First-principles data

* Ga4Al2O9 in C2/m: r2SCAN+rVV10 cell volume V 598.8 Å³, number of formula units Z 4